First-principles data

Q: What does r2SCAN+rVV10 give for Sb₂AsSe(011̄5) in R3̄m?
A: The specific surface energy is 0.1 J/m².